compound  space group  theory  unit cell volume [Å³]  number of atoms in the cell
Cd8Zn3HgS2Se10  P1  Stillinger-Weber (force field)  622.7  24